Calculated properties

Calculations on ordered Sn0.25Si0.75C (P-43m) with r2SCAN yield a volume of the conventional unit cell (8 atoms) of 92.69 Å³. Calculations on SrRu2GaGe (Fdd2) with PBE yield a conventional cell volume of 838.8 Å³ and a number of atoms in the cell of 40. Calculations on Sc2MgIr4Ga (P4/mmm) with r2SCAN yield a cell volume of 122.6 Å³ and a number of formula units Z of 1. With r2SCAN, we obtain for K2SbBr5 (C2) a unit cell volume of 686.5 Å³ and a number of atoms in the cell of 16. With PET-MAD-S 1.6 (machine-learned potential), we obtain for RaTiO3 (Pm-3m) a volume of the conventional unit cell of 66.73 Å³ and a number of atoms in the cell of 5. With r2SCAN, we obtain for Sc4RhAg3 (P4/mmm) a unit cell volume of 152.3 Å³ and a number of atoms in the cell of 8. With r2SCAN, we obtain for Bi2S3 (bismuth sulfide) (R-3m) a conventional cell volume (hexagonal axes) of 368.0 Å³ and a number of formula units Z of 3. Calculations on C10H6O4 (Fdd2) with r2SCAN+rVV10 yield a unit-cell volume of 1550 Å³ and a number of atoms in the cell of 160. With LDA, we obtain for PtGe (platinum monogermanide) (P2_13) a unit cell volume (8 atoms) of 125.7 Å³ and a volume per atom of 15.71 Å³. With AM05, we obtain for rock-salt YS (Fm-3m) a unit cell volume of 163.2 Å³ and a number of formula units Z of 4. Calculations on Nb2O5 (niobium pentoxide) (I4/mmm) with SevenNet-l3i5 (machine-learned potential) yield a conventional cell volume (14 atoms) of 275.4 Å³ and a volume per atom of 19.67 Å³. With PBEsol, we obtain for MgCdB4 (Fmmm) a unit-cell volume of 971.2 Å³ and a number of formula units Z of 16. Calculations on WMoIrAl (Pmmm) with r2SCAN yield a unit-cell volume (Z = 1) of 59.30 Å³. Calculations on Sc6SiP2S3 (C2/m) with r2SCAN yield a unit cell volume of 446.6 Å³ and a number of formula units Z of 2. With PBEsol, we obtain for Cr3N (P6_322) a cell volume V of 79.07 Å³ and a number of atoms in the cell of 8. With MACE-MPA-0 (machine-learned potential), we obtain for Ru6Al5Ge (Cmmm) a unit cell volume of 327.9 Å³ and a number of formula units Z of 2.